First-principles data

## LaPtAs [P6_3/mmc, hexagonal]
r²SCAN results
net moment: 0.00 μB/formula unit